First-principles data

## ZrGeTe<sub>4</sub>(010)/GaAs(110) stack
r²SCAN+rVV10 with HSE06 band edges results
valence offset (film less substrate): -0.0660 eV
conduction offset (film less substrate): -0.734 eV

## hexagonal MoS<sub>2</sub>(0001)/Ge<sub>2</sub>As<sub>2</sub>Te<sub>5</sub>(0001) stack
r²SCAN+rVV10 with HSE06 band edges results
valence offset (film less substrate): -0.72 eV
conduction offset (film less substrate): 0.28 eV

## P63/mmc LiO(0001) on P63/mmc BaNiO3(10-10)
r²SCAN+rVV10 with HSE06 band edges results
valence offset (film less substrate): 1.07 eV
conduction offset (film less substrate): 2.23 eV

## HfSe<sub>2</sub>(0001)/In<sub>2</sub>Si<sub>2</sub>O<sub>7</sub>(110) stack
r²SCAN+rVV10 with HSE06 band edges results
valence offset (film less substrate): 2.05 eV
conduction offset (film less substrate): -1.73 eV

## cubic C(100)/BaTe(100) stack
r²SCAN+rVV10 with HSE06 band edges results
valence offset (film less substrate): -1.04 eV
conduction offset (film less substrate): 2.22 eV

## TlBiS<sub>2</sub>(01-12)/hexagonal ZnS(10-10) [4H polytype] stack
r²SCAN+rVV10 with HSE06 band edges results
valence offset (film less substrate): 1.08 eV

## InOF(101)/Cu<sub>2</sub>O(110) stack
r²SCAN+rVV10 with HSE06 band edges results
valence offset (film less substrate): -2.46 eV
conduction offset (film less substrate): -1.27 eV

## Ca<sub>2</sub>ZnN<sub>2</sub>(001)/cubic ZnS(100) stack
r²SCAN+rVV10 with HSE06 band edges results
valence offset (film less substrate): 1.63 eV
conduction offset (film less substrate): -0.18 eV

## Cc Ga2S3(010) on I-42d MgSiAs2(110)
r²SCAN+rVV10 with HSE06 band edges results
valence offset (film less substrate): -0.70 eV
conduction offset (film less substrate): 0.52 eV

## La<sub>2</sub>Si<sub>2</sub>O<sub>7</sub>(011)/rhombohedral LaAlO<sub>3</sub>(10-14) stack
r²SCAN+rVV10 with HSE06 band edges results
valence offset (film less substrate): 0.496 eV
conduction offset (film less substrate): 2.20 eV